Calculated properties

Task: estimate the r2SCAN result for V2NiPt5 (Pbam).
Answer: total magnetic moment per atom 0.3 μB/atom

Task: estimate the r2SCAN result for LaCrPuO6 (P-31c).
Answer: total magnetic moment per atom 0.6 μB/atom

Q: What does r2SCAN give for Co5B2 (C2/c)?
A: The total magnetic moment per atom is 0.9 μB/atom.

Q: What does r2SCAN give for Cr5MnSi2 (P-4m2)?
A: The total magnetic moment per atom is 0.1 μB/atom.

Q: What does HSE06 give for the (001) surface of RbTiSe2 (C2/c) (11.0 Å film)?
A: The total magnetic moment per atom is 0.2 μB/atom.

Q: What does r2SCAN+U give for Rb4SrNp3O12 (Im-3m)?
A: The total magnetic moment per atom is 0.0 μB/atom.

Q: What does r2SCAN give for Ca2CrN2 (C2/m)?
A: The total magnetic moment per atom is 0.0 μB/atom.

Task: estimate the HSEsol result for Ti7VO8(SO4)8 (P1) (remark: the magnetic order is undecided).
Answer: total magnetic moment per atom 0.0 μB/atom

Q: What does r2SCAN+rVV10 give for InAl2Sb3 (Cmc21)?
A: The total magnetic moment per atom is 0.0 μB/atom.

Q: What does r2SCAN+U give for Na2MnGeO4 (Pc)?
A: The total magnetic moment per atom is 0.0 μB/atom.

Q: What does PBEsol+SOC give for a film, in (100) orientation, of PdNi4 (about 7 Å thick ({211} on the underlying cubic axes), with Co for the outermost Ni)?
A: The total magnetic moment per atom is 0.8 μB/atom.

Task: estimate the HSE06 result for MnCd3O4 (Pmmm) (on the lattice of MgCd3O4).
Answer: total magnetic moment per atom 0.6 μB/atom

Q: What does r2SCAN+rVV10 give for Ca4As2O (I-42d)?
A: The total magnetic moment per atom is 0.0 μB/atom.

Task: estimate the r2SCAN+U result for PbFeIn2O6 (R3).
Answer: total magnetic moment per atom 0.4 μB/atom

Task: estimate the HSE06+D3 result for MgSn7(SCN)8F8 (Cm).
Answer: total magnetic moment per atom 0.0 μB/atom

Task: estimate the AM05 result for Fe2CoNiGe8 (Immm) (+1.6% biaxial strain in the (010) plane, other dimensions held).
Answer: total magnetic moment per atom 0.1 μB/atom

Q: What does r2SCAN give for eta-Ti4Cu2O (remark: the magnetic order is undecided)?
A: The total magnetic moment per atom is 0.3 μB/atom.

Q: What does r2SCAN give for Ba2Ru2ZnSb4 (P4mm)?
A: The total magnetic moment per atom is 0.0 μB/atom.

Task: estimate the r2SCAN result for LiAs (P21/c).
Answer: total magnetic moment per atom 0.0 μB/atom

Task: estimate the r2SCAN+rVV10 result for VPt3Se5Te3 (P3m1).
Answer: total magnetic moment per atom 0.1 μB/atom

Task: estimate the PBEsol result for TiVC2 (I41/amd).
Answer: total magnetic moment per atom 0.0 μB/atom

Q: What does r2SCAN+rVV10 give for Cu2CoSe3 (P-3)?
A: The total magnetic moment per atom is 0.0 μB/atom.

Task: estimate the r2SCAN+rVV10 result for Rb4EuBr6 (R-3c).
Answer: total magnetic moment per atom 0.6 μB/atom

Q: What does r2SCAN give for RbLi2Au4 (P4/mmm)?
A: The total magnetic moment per atom is 0.0 μB/atom.